r²SCAN gives YbZn2 in Imma a width of hyperbolic range of 0.00 eV and a mean interband ε2 from 800 to 2500 nm of 50. SevenNet-l3i5 (machine-learned potential) predicts that Al3Hf2Ti2 in P6/mmm, No. 191 ([1-100] axis strained uniaxially by +3%) has an energy relative to the unstrained cell of 7.275 meV/atom and a uniaxial stress, positive in tension of 4.206 GPa. r²SCAN predicts that the neutral point defect V_Zr in N4TaZr4 in I4/m, No. 87 (μ_Zr at the Zr-rich limit) has a unrelaxed formation energy of 4.21 eV and a change of net moment of 0.0 μB. r²SCAN predicts that Ti2MnCu in Fm-3m has a plasma frequency of 4.26 eV, a rms Fermi velocity of 3.27 ×10⁵ m/s and a resistivity times mean free path of 9.10 ×10⁻¹⁶ Ω m². r²SCAN gives 1T-lithium vanadium disulfide a magnetic moment of 0.00 μB/atom. r²SCAN gives Be3NbPt4 in P4/mmm, No. 123 a states at the Fermi level of 0.26 per eV per atom. r2SCAN+rVV10 gives Zn3SbTe2 in Cmc21 a shear modulus of 14 GPa and a Young's modulus of 37 GPa. r²SCAN predicts that MgZrO3 in R-3 has a static dielectric constant of 15.2.